First-principles data

According to DFT (r2SCAN), an a-SiO2/largely crystalline HfO2 stack with a dipole layer of 75% Na/25% Ta oxide (remark: a learned potential made the glass) has a threshold shift of -1.334 V, an added thickness of 1.985 Å and an energy per cation from its crystalline oxide of -0.975 eV.